{"compound": "rhombohedral Fe4Al3CrO12", "space_group": "R3, no. 146", "system": "substrate: sapphire(0001)", "method": "r2SCAN+U", "strain at the best simple match to sapphire(0001) [%]": 3.8, "strain at the best match to sapphire(0001) that keeps its symmetry [%]": 3.8, "strain at the best simple match to sapphire(0001) that keeps its symmetry [%]": 3.8, "smallest cell that fits sapphire(0001) within 2% [Å²]": 235, "strain energy on sapphire(0001) [meV per atom]": 41.6}